DFT results

Task: estimate the HSE06 hybrid DFT result for Ba2As2O7 (space group Imma).
Answer: lowest optical phonon at the zone centre (negative if imaginary) -157.6 cm⁻¹